Calculated properties

Hf2ZrCo4As4 (Pm, no. 6) by r2SCAN -> occupation n_5d per Hf atom 3.2, occupied Hf 5d band center relative to the Fermi level -3.15 eV, occupation n_4d per Zr atom 3.2, occupied Zr 4d band center relative to the Fermi level -2.95 eV, occupation n_3d per Co atom 7.9, occupied Co 3d band center relative to the Fermi level -2.05 eV
Sc4SnSiC2 (P-6m2, no. 187) by r2SCAN -> occupation n_3d per Sc atom 1.7, occupation n_5s per Sn atom 1.5, occupied Sn 5s band center relative to the Fermi level -7.04 eV, occupation n_5p per Sn atom 2.9, occupation n_3p per Si atom 3.0, occupied Si 3p band center relative to the Fermi level -2.00 eV
silver metaphosphate (AgPO3) (P2_1/c, no. 14) by r2SCAN -> occupation n_4d per Ag atom 9.9, mean energy of the filled silver 4d states measured from the valence band edge -1.42 eV, occupation n_3p per P atom 1.1, mean energy of the filled phosphorus 3p states measured from the valence band edge -6.83 eV, occupation n_2p per O atom 4.9, mean energy of the filled oxygen 2p states measured from the valence band edge -4.29 eV
Y2GeSi2 (Immm, no. 71) by r2SCAN -> occupation n_4d per Y atom 2.2, occupied Y 4d band center relative to the Fermi level -2.41 eV, occupation n_4s per Ge atom 1.4, occupied Ge 4s band center relative to the Fermi level -8.30 eV, occupation n_4p per Ge atom 2.7, occupied Ge 4p band center relative to the Fermi level -3.29 eV
BaCaMg17 (R3m, no. 160) by r2SCAN -> occupation n_5p per Ba atom 6.0, occupied Ba 5p band center relative to the Fermi level -13.69 eV
Mn2Au6Ga (P42/mnm) by r2SCAN -> occupation n_3d per Mn atom 5.5, occupied Mn 3d band center relative to the Fermi level -3.55 eV, occupation n_5d per Au atom 9.7, occupied Au 5d band center relative to the Fermi level -4.95 eV, occupation n_4s per Ga atom 1.4, occupied Ga 4s band center relative to the Fermi level -7.21 eV
cobalt(III) sulfide (Co2S3) (P2_1/m, no. 11) by r2SCAN -> occupation n_3d per Co atom 7.7, mean energy of the filled cobalt 3d states measured from the valence band edge -2.11 eV, occupation n_3p per S atom 4.5, mean energy of the filled sulfur 3p states measured from the valence band edge -4.21 eV
Sr2SiSe4 (Pnma) by r²SCAN+rVV10 -> occupation n_3p per Si atom 2.3, occupation n_4p per Se atom 5.0, mean energy of the filled selenium 4p states measured from the valence band edge -1.49 eV